DFT results

According to GGA-PBEsol, Cu substituting for Cd (CuCd) (site 1 of 3) in ordered Mg₀.₁₂₅Cd₀.₈₇₅O [P3m1] (7.14% Cu) has a calculated gap between filled and empty levels of 0.000 eV. At the HSE level, Ge substituting for Pb (site 3 of 3) in Pb3Sn2S4Se [C2] (1 in 15) shows a calculated gap between filled and empty levels of 0.700 eV. According to GGA-PBEsol, a neutral S antisite on the Se site (SSe) (next to 5 Pb and 1 Sn) in Pb₅SnS₄Se₂ [Pm] (24-atom cell) has a calculated gap between filled and empty levels of 0.030 eV. At the GGA-PBEsol level, a neutral Se antisite on the Si site (SeSi) in ordered Zr₀.₅Ti₀.₅SiSe [P4mm] (24-atom cell) shows a calculated gap between filled and empty levels of 0.000 eV.